Calculated properties

crystal & symmetry & case & theory & r2SCAN resistivity of a square wire of width 8 nm at room temperature, including any spin-orbit correction [μΩ·cm] \\
\hline
Zr2Si2AsSe & P4mm & spin-orbit: if heavy & r2SCAN & 47.9 \\